First-principles data

r2SCAN with HSE06 band edges run on Sr2YAg5S6 (space group C2/m), point defect Y_{Sr}, growth conditions most conducive to defect formation (remark: further charges may be stable) finished: E_f(q = +1, EF = E_VBM) = -0.14 eV, E_f(q = 0, EF = E_VBM) = 2.12 eV
r2SCAN with HSE06 band edges run on alpha-Al2O3 (space group R-3c), P on O's site, in the growth that favours it most (remark: further charges may be stable) finished: E_f(q = +2, EF = E_VBM) = 0.31 eV, E_f(q = +1, EF = E_VBM) = 3.08 eV, E_f(q = 0, EF = E_VBM) = 6.64 eV, E_f(q = -1, EF = E_VBM) = 11.25 eV
r2SCAN+rVV10 with HSE06 band edges run on Sr3ScP3 (space group P2_1/c), point defect Mn_{Sc}, growth conditions most conducive to defect formation (remark: further charges may be stable) finished: E_f(q = -1, EF = E_VBM) = 1.67 eV
r2SCAN+rVV10 with HSE06 band edges run on MgHgZn2Se4 (space group I-42m), point defect Al_{Mg}, growth conditions most conducive to defect formation finished: E_f(q = +1, EF = E_VBM) = -1.12 eV, E_f(q = 0, EF = E_VBM) = 0.84 eV, E_f(q = -1, EF = E_VBM) = 3.58 eV